| Compound | Symmetry | Theory | Remark | Result |
|---|---|---|---|---|
| SnCu4SiO8 | #216 | GGA-PBE | another spin order may be lower | net magnetic moment per f.u. 4.00 μB |
| ZrLuSb | #139 | r²SCAN | the magnetic order is undecided | total magnetic moment 0.1 μB per formula unit |
| CdLi2GeSe4 | #31 | r²SCAN+rVV10 | - | magnetic moment 0.00 μB/formula unit |
| CoV2Hf | #166 | r²SCAN | the magnetic order is undecided | net magnetic moment 0.65 μB per formula unit |
| TaMgBiO6 | #113 | r²SCAN | - | net moment per formula unit 0.00 μB |
| Al4PdF15 | #2 | r²SCAN | the magnetic order is undecided | total spin moment 1.0 μB/formula unit |
| C15 Fe2Zr | - | optB86b-vdW | - | total magnetic moment 3.01 μB per formula unit |
| Al3InAs4 | #31 | r²SCAN | - | net moment 0.00 μB/formula unit |
| V6BiLuLa4O24 | #5 | r²SCAN | - | total spin moment 0.00 μB per formula unit |
| ruarsite (RuAsS) | #14 | HSE | - | net magnetic moment per f.u. 0.00 μB |
| ReMnRa2O6 | #225 | r²SCAN | - | total spin moment 4.0 μB/formula unit |
| LaPaS4 | R-3m | r²SCAN | - | magnetic moment 0.00 μB per formula unit |
| GaLiGeO4 | #91 | HSE | - | net magnetic moment 0.00 μB per formula unit |
| V3Ca5LiO9 | #1 | HSE | - | net magnetic moment 2.00 μB per formula unit |
| TiSrN2 | #129 | HSE | - | total magnetic moment per formula unit 0.00 μB |
| ilmenite-type TiNiO3 | - | BEEF-vdW | other calculations of this phase find no net moment | net magnetic moment per f.u. 2.0 μB |